{"formula": "PbO", "sg": "Aem2", "xc": "r²SCAN+rVV10", "shortest Pb–O bond length [Å]": 2.22}
{"formula": "triclinic C13H15NO4", "sg": "P-1", "xc": "r²SCAN+rVV10 shifted to the HSE06 gap", "static refractive index n(0)": 1.74, "optical dielectric constant": 3.02, "refractive index n (λ = 589 nm)": 1.79, "Δn(λ → ∞)": 0.348, "birefringence (λ = 589 nm)": 0.409, "Abbe coefficient": 18}